Q: What does r2SCAN+rVV10 give for S4Te2W3 (P3m1)?
A: The convex hull distance ΔE_hull is 99 meV atom⁻¹, the atomization energy per atom is 5.27 eV per atom, the ρ_calc is 8.23 g cm⁻³ and the DFT+SOC formation energy is -0.524 eV per atom.

Q: What does DFT-r2SCAN give for Al3Ga4Sr2Zn (P-4m2)?
A: The imaginary part of the dielectric constant due to interband transitions at 3 eV is 22 and the imaginary part of the dielectric constant due to interband transitions at 5 eV is 4.7.

Task: estimate the r2SCAN+U and HSE06 result for HoVO3 (Pnma).
Answer: ν of the strongest IR band 381 cm⁻¹, intensity of the strongest IR band 656 km/mol, sum of infrared (IR) band intensities 4875 km/mol and highest longitudinal-optic (LO) polar mode frequency 740 cm⁻¹

Task: estimate the r2SCAN+rVV10 result for the (100) surface of CrO3 (Pnma) (no spin).
Answer: surface ionisation energy 9.08 eV